Simulation summary

Calculations on Eu3GaO (space group P2_1/m) with r2SCAN meta-GGA yield a net moment of 0.00 μB/formula unit.
With r2SCAN+U, we obtain for wolframite-type NiMoO4 (space group P2/c) a net moment of 0.00 μB/formula unit.
With r2SCAN meta-GGA, we obtain for ThNi2Zn3 (space group P6/mmm) a net moment of 0.00 μB/formula unit.
With HSE06 hybrid DFT, we obtain for Mo3Co3Pt2 (space group Pmm2) (remark: another spin order may be lower) a net moment of 7.01 μB/formula unit.
With r2SCAN meta-GGA, we obtain for Y2Al25N27 (space group F222) a net moment of 0.00 μB/formula unit.
Calculations on MnP (space group Fm-3m) with r2SCAN meta-GGA yield a net moment of 3.9 μB/formula unit.
Calculations on fluorite-type TbO2 with DFT (PBE) yield a net moment of 7.00 μB/formula unit.
Calculations on LaMn2Si2 (space group I4/mmm) with DFT (PBE) (remark: other calculations of this phase find no net moment) yield a net moment of 3.56 μB/formula unit.
Calculations on K2Zr(BO3)2 (space group R-3m) with r2SCAN meta-GGA yield a net moment of 0.00 μB/formula unit.
With r2SCAN meta-GGA, we obtain for Sr3Ag9S8 (space group P-3m1) a net moment of 0.00 μB/formula unit.
With r2SCAN meta-GGA, we obtain for RbTaSb2 (space group C2/c) a net moment of 0.00 μB/formula unit.
Calculations on Ca4P2Te (space group Pnma) with r2SCAN meta-GGA yield a net moment of 0.00 μB/formula unit.